Computed values

Calculations on La2AcO4Br (P4/mmm) with r2SCAN shifted to the HSE06 gap yield a refractive index at long wavelengths of 1.99, an electronic permittivity of 3.94, a refractive index at 589 nm of 2.03, a birefringence at long wavelengths of 0.093, a birefringence at 589 nm of 0.103 and a Abbe number of 31.
Calculations on Ba2Cu2HfSeS4 (C2/m) with DFT-PBEsol yield a formation energy of -1.5 eV/atom.
Calculations on Cs4KHg3F12 (Im-3m) with DFT-r2SCAN yield a states at the Fermi level per eV per atom of its element (Hg 5d) of 0.68 and a states at the Fermi level per eV per atom of its element (F 2p) of 0.32.
With vdW-DF2, we obtain for the (110) face of TiFeIrGa (F-43m) (d_slab = 10.5 Å) (remark: doubtful: it includes the strain energy of another functional's geometry) a surface energy of 1.6 J/m2.
Calculations on C9H11N3O3S2 (P-1) with r2SCAN+rVV10 yield an electron mass (at 19° from [1−1−1]) of 1.9 m_e, an electron mass (at 11° from b) of 13 m_e and an electron mass (at 14° from [1−11]) of 47 m_e.
With r2SCAN+U shifted to the HSE06 gap, we obtain for Mg4Mo2O9 (C2/c) a calculated onset above band gap of 0.08 eV, an onset of direct absorption at 10 per μm of 2.09 eV, a direct absorption at 589 nm of 11 per μm and an efficiency of an ideal solar cell 0.5 μm thick by direct absorption of 17.6 %.
Calculations on a nanosheet of ZrTiSe4 (C2/m) (2-layer-thick film) with rev-vdW-DF2 yield a work function of 5.5 eV.
Calculations on SrMnO2 (Pmmn) with DFT-r2SCAN yield a shear modulus of 49 GPa and a Young's modulus of 128 GPa.
Calculations on Ni7GaP2 (I4/mmm) with DFT-r2SCAN yield a field gradient Vzz (Ga) of -1.36 ×10²¹ V/m², a field gradient's asymmetry (Ga) of 0.00, a quadrupole coupling size (Ga) of 5.61 MHz, a highest NQR line (Ga) of 2.80 MHz, a field gradient Vzz (P) of 0.67 ×10²¹ V/m² and a field gradient's asymmetry (P) of 0.00.
Calculations on Ba4Se2BrCl (P2/m) with r2SCAN+rVV10 yield an electrons per atom (filled shells, Ba 5p) of 5.9, a band centre from the Fermi level (filled shells, Ba 5p) of -14.95 eV, an electrons per atom (filled shells, Se 4p) of 5.4, a band centre from the Fermi level (filled shells, Se 4p) of -3.96 eV, an electrons per atom (filled shells, Br 4p) of 5.7 and a band centre from the Fermi level (filled shells, Br 4p) of -6.39 eV.
With DFT-r2SCAN, we obtain for CrRh3 (Pm-3m) a magnetic moment of 0.0 μB/atom.
Calculations on the (111) face of Ba2CaRuO6 (Fm-3m) (outermost layer a half-occupied layer of Ca, subsurface Ba) with DFT-r2SCAN yield a moment within spheres of topmost atoms (Ru) of 0.94 μB.
With HSE06+SOC, we obtain for valence-band holes in brushite CaHPO4·2H2O (remark: The holes are so heavy that they may hop rather than move in bands, which the calculation assumes) a Seebeck coefficient at 300 K (doping 1e+18 per cm³) of 794 μV/K, a Seebeck coefficient at 300 K (doping 1e+19 per cm³) of 595 μV/K, a Seebeck coefficient at 300 K (doping 1e+20 per cm³) of 397 μV/K and a Seebeck coefficient at 300 K (doping 1e+21 per cm³) of 199 μV/K.
With r2SCAN+rVV10, we obtain for MnSbS2Br (C2/m) a hole mass (at 2° from the normal to the bc plane) of 0.54 m_e, a hole mass (along b) of 0.70 m_e and a hole mass (at 2° from c) of 4.6 m_e.
Calculations on A15 Mo3Ge with r2SCAN+rVV10 yield a density of states within about 0.4 eV of the Fermi level of 0.483 states/eV per atom.
With r2SCAN+rVV10, we obtain for CaYbAsBr (R3m) a formation energy of -1.8 eV/atom.
With DFT-r2SCAN, we obtain for Y2Rh2In (C2/c) a shear modulus of 30.7 GPa, a Young's modulus of 83.6 GPa, a Poisson ratio of 0.36, a density of 7.73 g/cm³, a hydrostatic bulk modulus of 102 GPa and a universal anisotropy index of 0.33.
Calculations on NaSrAlH6 (F-43m) (shear strain of +4.5% between the [001] and [110] directions) with DFT-PBEsol yield a static dielectric constant of 12.
Calculations on the (11-20) surface of CdZn2S2Se (R3m) (9.8 Å film) with DFT-HSE06 yield a surface electron affinity of 3.6 eV.
As measured, ZnV2O6 (C2) has a density of 4350 kg/m³. Calculations on ZnV2O6 (P-1) with DFT-r2SCAN yield an energy above hull of 10 meV/atom, a cohesive energy of 5.42 eV/atom and a density of 4.36 g/cm³.
With r2SCAN+U, we obtain for the (021) face of MnSc2TeO8 (Cmmm) (outermost layer a half-occupied layer of O, subsurface a half-occupied layer of TeO2, a half-occupied layer of O and Sc, from the bulk band edges) a surface ionization energy of 6.9 eV.
With r2SCAN+U, we obtain for MnCr2O4 (Pnma) an electron mass (along b) of 1.6 m_e, an electron mass (along a) of 2.5 m_e and an electron mass (along c) of 7.3 m_e.
With r2SCAN+U, we obtain for the (011) face of BiCo2BP2O10 (P21/m) (outermost layer O, subsurface O, O and P) a filled surface states above valence top of 0.69 eV, an empty surface states below conduction bottom of 0.38 eV and a tensile surface stress averaged over directions of 0.6 N/m.
Calculations on Na2Sr2NpO6 (C2/m) with r2SCAN+U yield an energy above hull of 86 meV/atom and a density of 4.91 g/cm³.
Calculations on Hf5TiMo2Ga4 (Cm) with DFT-r2SCAN yield a density of states within about 0.4 eV of the Fermi level of 0.386 states/eV per atom, a highest zone-centre vibration of the computed cell of 252.0 cm⁻¹ and an energy of mixing from Ti3MoGa2 and Hf3MoGa2 in the Cmmm structure of 20.35 meV/atom.
With DFT-r2SCAN, we obtain for Na2Se2O7 (P-1) an energy above hull of 0.0 meV/atom, a cohesive energy of 3.62 eV/atom and a density of 3.41 g/cm³.
Calculations on holes in AgPtAsS2 (Cmc21) with HSE06+SOC yield a Seebeck coefficient at 300 K (doping 1e+18 per cm³) of 430 μV/K, a Seebeck coefficient at 300 K (doping 1e+19 per cm³) of 237 μV/K, a Seebeck coefficient at 300 K (doping 1e+20 per cm³) of 81 μV/K and a Seebeck coefficient at 300 K (doping 1e+21 per cm³) of 35 μV/K.
With PBEsol+DMFT, we obtain for VNi2Si2 (I4/mmm) (cell parameters taken from TaNi2Si2) a largest lasting moment of a d shell in the paramagnet of 0.821 μB, a largest instantaneous moment of a d shell of 2.124 μB and a mass enhancement of the quasiparticles of 1.685.
With r2SCAN+rVV10, we obtain for Ag2CdBr2Cl2 (Pmn21) a field gradient Vzz (Ag) of -5.73 ×10²¹ V/m², a field gradient's asymmetry (Ag) of 0.96, a field gradient Vzz (Cd) of -2.75 ×10²¹ V/m², a field gradient's asymmetry (Cd) of 0.27, a field gradient Vzz (Cl) of -8.69 ×10²¹ V/m² and a field gradient's asymmetry (Cl) of 0.51.
With dielectric-dependent PBE0, we obtain for the interface between a-Ta0.6Si0.4O2.3 and In2AsP (remark: a learned potential made the glass; this method failed its lab check) a calculated insulator gap of 6.378 eV.
With HSE06+SOC, we obtain for valence-band holes in InTeS (P21/c) a Seebeck coefficient at 900 K (doping 1e+18 per cm³) of 8 μV/K, a Seebeck coefficient at 900 K (doping 1e+19 per cm³) of 201 μV/K, a Seebeck coefficient at 900 K (doping 1e+20 per cm³) of 305 μV/K and a Seebeck coefficient at 900 K (doping 1e+21 per cm³) of 113 μV/K.
Calculations on K4CoP2S8 (P-1) with r2SCAN+rVV10 yield an electrons per atom (filled shells, K 3p) of 6.0, a band centre from the valence band top (filled shells, K 3p) of -13.70 eV, an electrons per atom (filled shells, Co 3d) of 7.7, a band centre from the valence band top (filled shells, Co 3d) of -1.51 eV, an electrons per atom (filled shells, P 3p) of 2.8 and an electrons per atom (filled shells, S 3p) of 4.8.